First-principles data

Q: What does r²SCAN give for sulvanite-type Cu3TaSe4 (P-43m)?
A: The Kurtz–Perry effective second-harmonic generation coefficient dKP is 7.35 pm/V, the maximum second-order NLO coefficient d for co-polarized fundamental and SH waves is 10.0 pm/V, the refractive index n is 2.562 and the nonlinear optical Miller delta δM is 0.043 pm/V.

Q: What does r²SCAN give for Zn2TaN3 (Cmc21)?
A: The Kurtz–Perry effective second-harmonic generation coefficient dKP is 11.1 pm/V, the maximum second-order NLO coefficient d for co-polarized fundamental and SH waves is 22.8 pm/V and the nonlinear optical Miller delta δM is 0.072 pm/V.

Task: estimate the r²SCAN result for CdZnSe2 (I-42d).
Answer: Kurtz–Perry effective second-harmonic generation coefficient dKP 23.3 pm/V, maximum second-order NLO coefficient d for co-polarized fundamental and SH waves 31.8 pm/V and nonlinear optical Miller delta δM 0.141 pm/V

Q: What does r²SCAN give for RbBeF3 (P212121)?
A: The Kurtz–Perry effective second-harmonic generation coefficient dKP is 0.01 pm/V, the maximum second-order NLO coefficient d for co-polarized fundamental and SH waves is 0.02 pm/V and the nonlinear optical Miller delta δM is 0.021 pm/V.

Task: estimate the r²SCAN result for MoO3 (Pna2_1).
Answer: Kurtz–Perry effective second-harmonic generation coefficient dKP 4.66 pm/V, maximum second-order NLO coefficient d for co-polarized fundamental and SH waves 11.4 pm/V and nonlinear optical Miller delta δM 0.059 pm/V

Q: What does r²SCAN give for wurtz-stannite Cu2CdSiSe4?
A: The Kurtz–Perry effective second-harmonic generation coefficient dKP is 14.1 pm/V, the maximum second-order NLO coefficient d for co-polarized fundamental and SH waves is 31.9 pm/V and the nonlinear optical Miller delta δM is 0.039 pm/V.

Q: What does r²SCAN give for Zr2ON2 (P1)?
A: The Kurtz–Perry effective second-harmonic generation coefficient dKP is 12.2 pm/V, the maximum second-order NLO coefficient d for co-polarized fundamental and SH waves is 18.0 pm/V and the nonlinear optical Miller delta δM is 0.055 pm/V.

Task: estimate the r²SCAN result for ZnInAlTeSe3 (P1).
Answer: Kurtz–Perry effective second-harmonic generation coefficient dKP 32.5 pm/V, maximum second-order NLO coefficient d for co-polarized fundamental and SH waves 53.0 pm/V and nonlinear optical Miller delta δM 0.164 pm/V

Q: What does r²SCAN give for MgBeS2 (I-42d)?
A: The Kurtz–Perry effective second-harmonic generation coefficient dKP is 1.65 pm/V, the maximum second-order NLO coefficient d for co-polarized fundamental and SH waves is 2.25 pm/V and the nonlinear optical Miller delta δM is 0.043 pm/V.

Task: estimate the r²SCAN result for La(CO3)F (P-62m).
Answer: Kurtz–Perry effective second-harmonic generation coefficient dKP 0.62 pm/V, maximum second-order NLO coefficient d for co-polarized fundamental and SH waves 0.89 pm/V and nonlinear optical Miller delta δM 0.066 pm/V

Q: What does r²SCAN give for C5H9DyN2O8 (C222_1)?
A: The Kurtz–Perry effective second-harmonic generation coefficient dKP is 0.25 pm/V, the maximum second-order NLO coefficient d for co-polarized fundamental and SH waves is 0.34 pm/V and the nonlinear optical Miller delta δM is 0.075 pm/V.

Q: What does r²SCAN give for Sr2SiSe4 (Ama2)?
A: The Kurtz–Perry effective second-harmonic generation coefficient dKP is 10.4 pm/V, the maximum second-order NLO coefficient d for co-polarized fundamental and SH waves is 15.6 pm/V and the nonlinear optical Miller delta δM is 0.152 pm/V.

Task: estimate the r²SCAN result for Cu2CdSiSe3S (Cm).
Answer: Kurtz–Perry effective second-harmonic generation coefficient dKP 23.7 pm/V, maximum second-order NLO coefficient d for co-polarized fundamental and SH waves 41.7 pm/V and nonlinear optical Miller delta δM 0.069 pm/V

Q: What does r²SCAN give for SrScSi4N7 (P63mc)?
A: The Kurtz–Perry effective second-harmonic generation coefficient dKP is 2.43 pm/V, the maximum second-order NLO coefficient d for co-polarized fundamental and SH waves is 4.18 pm/V and the nonlinear optical Miller delta δM is 0.041 pm/V.

Q: What does r²SCAN give for Mg3Se2S (Cc)?
A: The Kurtz–Perry effective second-harmonic generation coefficient dKP is 2.14 pm/V, the maximum second-order NLO coefficient d for co-polarized fundamental and SH waves is 2.97 pm/V and the nonlinear optical Miller delta δM is 0.072 pm/V.

Task: estimate the r²SCAN result for Na3NpO4(OH)2 (Fdd2).
Answer: Kurtz–Perry effective second-harmonic generation coefficient dKP 1.08 pm/V, maximum second-order NLO coefficient d for co-polarized fundamental and SH waves 1.63 pm/V and nonlinear optical Miller delta δM 0.165 pm/V

Q: What does r²SCAN give for MgHgSn2P4 (I-4)?
A: The Kurtz–Perry effective second-harmonic generation coefficient dKP is 91.5 pm/V, the maximum second-order NLO coefficient d for co-polarized fundamental and SH waves is 125 pm/V and the nonlinear optical Miller delta δM is 0.107 pm/V.

Q: What does r²SCAN give for YScO2S (P4mm)?
A: The Kurtz–Perry effective second-harmonic generation coefficient dKP is 8.14 pm/V, the maximum second-order NLO coefficient d for co-polarized fundamental and SH waves is 17.5 pm/V and the nonlinear optical Miller delta δM is 0.181 pm/V.

Q: What does r²SCAN give for CaLaAgF6 (P3)?
A: The Kurtz–Perry effective second-harmonic generation coefficient dKP is 0.44 pm/V, the maximum second-order NLO coefficient d for co-polarized fundamental and SH waves is 0.62 pm/V and the nonlinear optical Miller delta δM is 0.090 pm/V.

Task: estimate the r²SCAN result for AlAsO4 (I-4).
Answer: Kurtz–Perry effective second-harmonic generation coefficient dKP 0.92 pm/V, maximum second-order NLO coefficient d for co-polarized fundamental and SH waves 1.26 pm/V and nonlinear optical Miller delta δM 0.424 pm/V

Task: estimate the r²SCAN result for Ba2GeS5 (Cm).
Answer: Kurtz–Perry effective second-harmonic generation coefficient dKP 13.7 pm/V, maximum second-order NLO coefficient d for co-polarized fundamental and SH waves 23.9 pm/V and nonlinear optical Miller delta δM 0.220 pm/V

Q: What does r²SCAN give for Lu3TaO7 (C222_1)?
A: The Kurtz–Perry effective second-harmonic generation coefficient dKP is 0.20 pm/V, the maximum second-order NLO coefficient d for co-polarized fundamental and SH waves is 0.27 pm/V and the nonlinear optical Miller delta δM is 0.006 pm/V.